{"formula": "Rh5Ca2B4", "sg": "Fmmm", "xc": "r2SCAN", "(ρλ)_max (worst transport axis) [×10⁻¹⁶ Ω m²]": 21.8}
{"formula": "BaCu2SnSe4 (barium copper tin selenide)", "sg": "Ama2", "xc": "r2SCAN", "remark": "signs depend on the cell's orientation", "SHG coefficient d33 [pm/V]": 48.0, "SHG coefficient d32 [pm/V]": 37.3, "SHG coefficient d31 [pm/V]": -23.8}